Calculated properties

| Compound | Space group | System | Functional | Remark | Result |
|---|---|---|---|---|---|
| AlₓZr₁₋ₓB₂ (x = 0.25) | P6/mmm | configurationally random alloy | r2SCAN | - | heat of formation -0.76 eV per atom |
| hexagonal Na₂OsO₄ | P6̄2m | p-type carriers | r2SCAN+SOC | The undoped crystal's own electrons and holes change the coefficient by 10 μV/K or more up to 10¹⁹ per cm³ at 600 K and up to 10²⁰ at 900 K, and the second set's often at heavier doping and lower temperature too. Those values hang on the gap, and on giving electrons and holes the same relaxation time. r2SCAN usually makes a gap too narrow. HSE06 gives these bands a gap of 1.79 eV | Seebeck coefficient (1e+18 cm⁻³ doping, 900 K) 385 uV/K; Seebeck coefficient (1e+19 cm⁻³ doping, 900 K) 386 uV/K; Seebeck coefficient (1e+20 cm⁻³ doping, 900 K) 375 uV/K; Seebeck coefficient (1e+21 cm⁻³ doping, 900 K) 234 uV/K |
| cubic ZrO₂(110) (distorted by relaxation)/Fe(110) interface | - | - | r2SCAN+rVV10 | it rests on a soft mode; an idealized interface; this method failed its lab check | relaxed-ion inverse interface capacitance 0.9 m²/F; added EOT (electronic + ionic response) 0.3 angstrom |
| orthorhombic TiInBi | Ima2 | - | r2SCAN | - | absolute value of the spin moment μS at the Ti site (SOC included) 0.80 μ_B |
| rhombohedral CsWBr₆ | R3m | - | r2SCAN+U+rVV10 | - | Pugh ratio (K/G) 3.92; longitudinal speed of sound 1.82 km s⁻¹; transverse wave speed cT 0.79 km s⁻¹; average speed of sound 0.90 km s⁻¹; characteristic Debye temperature Θ 80 K; κ_min 0.17 W/m·K |
| orthorhombic Ba₃Zn₄Ge₄ | Immm | - | r2SCAN | - | avg. Bader charge (Ba) 1.23 e; avg. Bader charge (Zn) 0.00 e; avg. Bader charge (Ge) -0.93 e |
| Na5AuSb2 | R-3m | - | r2SCAN+rVV10 | - | calculated minimum vertical gap between the valence and conduction bands 1.07 eV; calculated band gap with SOC 0.26 eV |
| tetragonal HgAt₂ | P4₂/nmc | copper replacing mercury, site fraction 1/8 | PET-MAD-S 1.6+D3(BJ) (machine-learned potential) | - | ΔE_sub 0.50 eV |
| amorphous Ta48Ti27La25 oxide | - | - | r2SCAN+rVV10 | a learned potential made the glass | harmonic specific heat at 100 K 0.152 J g⁻¹ K⁻¹; harmonic specific heat at 150 K 0.222 J g⁻¹ K⁻¹; harmonic specific heat at 200 K 0.277 J g⁻¹ K⁻¹; harmonic specific heat at 250 K 0.317 J g⁻¹ K⁻¹; harmonic specific heat at room temperature 0.347 J g⁻¹ K⁻¹; harmonic specific heat at 400 K 0.387 J g⁻¹ K⁻¹ |
| monoclinic Ba₇SrPd₃ | Cm | - | r2SCAN+rVV10 | metallic, and in good metals electrons carry most of the heat | Pugh ratio (K/G) 2.33; longitudinal speed of sound 2.17 km s⁻¹; transverse wave speed cT 1.13 km s⁻¹; average speed of sound 1.27 km s⁻¹; characteristic Debye temperature Θ 104 K; κ_min 0.19 W/m·K |
| cubic CrRh₃ | Pm3̄m | [111] axis strained uniaxially by +3.6% | LAK | - | magnetic moment per atom 0.45 μB/atom |
| hexagonal ScNi₄B | P6/mmm | - | r2SCAN | - | spectral width of the hyperbolic regime 0.00 eV; avg. Im ε_inter for λ from 800 to 2500 nm 50 |
| ZrMnCo2Ir2Al2 | P-4m2 | - | r2SCAN | - | bulk modulus B 195 GPa |
| Sc2Te3 | P21/m | at 600 K | r2SCAN+rVV10 | - | phonon thermal conductivity in the a direction inside one 100 nm grain 0.93 W/m·K; b-axis κph within one 100 nm crystallite 1.9 W/m·K; single-grain lattice thermal conductivity κl (c axis, 100 nm grain) 0.90 W/m·K |
| orthorhombic MgMnF₄ | Cmmm | - | r2SCAN+U | - | valence-band separation Ev1 − Ev2 within the VBM spin channel 0.06 eV; energy distance to the opposite-spin VBM 2.95 eV |
| SrPd3Si | P4/nmm | - | r2SCAN | - | G 41 GPa; elastic modulus 110 GPa |
| monoclinic CeY₂In₃Te₆ | C2/m | - | r2SCAN+rVV10 | - | avg. Bader charge (Ce) 1.66 e; avg. Bader charge (Y) 1.83 e; avg. Bader charge (In) 0.56 e; avg. Bader charge (Te) -1.17 e |
| stannite Cu₂CoGeSe₄ | - | - | r2SCAN | - | valence-band separation Ev1 − Ev2 within the VBM spin channel 0.12 eV |
| hexagonal V₅Ge₃C | P6₃/mcm | - | r2SCAN | - | worst-axis resistivity scaling figure of merit ρ0 × λ 30.8 ×10⁻¹⁶ Ω m² |
| La3Mg4Zn4 | Immm | - | r2SCAN | - | heat of formation -0.24 eV per atom |
| orthorhombic MgGaSb | Pnma | - | r2SCAN | - | calculated band gap with SOC 0.00 eV |
| trigonal CsPbO₆I | P312 | at p = 10 GPa | mBJ | - | calculated VBM–CBM gap 3.24 eV |
| orthorhombic SrMgSn₆ | Amm2 | - | r2SCAN | - | avg. Bader charge (Sr) 1.36 e; avg. Bader charge (Mg) 1.41 e; avg. Bader charge (Sn) -0.46 e |
| rhombohedral Fr₃(B₁₂H₁₂)Cl | R3̄m | - | r2SCAN+SOC | - | valence-band spin splitting 0.00 meV; valence-band spin-splitting strength αv 0.00 eV Å; SOC-induced conduction-band spin splitting 0.00 meV; coefficient α of the linear-in-k spin splitting in the conduction band 0.00 eV Å |
| monoclinic LiAg₂Br₃ | Cc | - | r2SCAN+rVV10 shifted to the HSE06 gap | - | refractive index n at 9° from [100] (λ = 589 nm) 1.91; principal refractive index at 589 nm (axis nearly normal to the ab plane) 1.93; index of refraction along b at a wavelength of 589 nm 1.93 |
| Sc4In2O | I4/mmm | - | MACE-MPA-0 (machine-learned potential) | - | VRH shear modulus G 22.88 GPa; VRH Young's modulus 61.44 GPa; second-order elastic constant C11 118.3 GPa; second-order elastic constant C12 50.77 GPa; second-order elastic constant C13 35.03 GPa; second-order elastic constant C33 109.2 GPa |
| tetragonal SiSe₂ | I4̄2d | silicon self-interstitial, in the growth environment that most promotes this defect | r2SCAN+rVV10 with HSE06 band edges | - | defect formation energy ΔHD,q (q = +4, EF = EV) 0.26 eV; defect formation energy ΔHD,q (q = +3, EF = EV) 0.29 eV; defect formation energy ΔHD,q (q = +2, EF = EV) 0.21 eV; defect formation energy ΔHD,q (q = +1, EF = EV) 1.76 eV; defect formation energy ΔHD,q (q = 0, EF = EV) 2.98 eV; defect formation energy ΔHD,q (q = -1, EF = EV) 4.74 eV |
| HgₓMg₁₋ₓTe (x = 0.6875)–CdSe₁₋ₓTeₓ (x = 0.875) heterointerface (substrate: CdTe(001)) | - | - | HSE06+SOC | - | CBO (CdSe₀.₁₂₅Te₀.₈₇₅ relative to Hg₀.₆₈₇₅Mg₀.₃₁₂₅Te) 0.438 eV; VBO (Hg₀.₆₈₇₅Mg₀.₃₁₂₅Te relative to CdSe₀.₁₂₅Te₀.₈₇₅) 0.179 eV; calculated band gap of Hg₀.₆₈₇₅Mg₀.₃₁₂₅Te 0.524 eV; calculated band gap of CdSe₀.₁₂₅Te₀.₈₇₅ 1.141 eV |
| monoclinic Gd₂O₃ | - | - | r2SCAN | - | maximum site-projected spin moment 6.754 μ_B |
| interface between crystalline WZr and a-HfO₂, with 7 O/nm² at the interface | - | - | r2SCAN with HSE06 band edges | a learned potential made the glass; doubtful | φBp 4.351 eV |
| monoclinic Sc₅HfN₆ | C2/m | - | r2SCAN | - | G 178 GPa; elastic modulus 422 GPa |
| W3MoSe2S6 | P3m1 | - | r2SCAN+SOC | - | valence-band spin splitting 420 meV; SOC-induced conduction-band spin splitting 3 meV |